## CaLa2Se4 [I-42d]
HSE06 hybrid DFT results
unit cell volume (28 atoms): 737.0 Å³

## orthorhombic CrVO4
r²SCAN+U results
unit-cell volume: 276.5 Å³
number of formula units Z: 4
volume per atom: 11.52 Å³